1. C12H12CuN10O6 (space group P-1): r2SCAN+rVV10 calculated rate of change of the minimum vertical gap with the natural logarithm of volume 0.64 eV, bulk modulus 16.5 GPa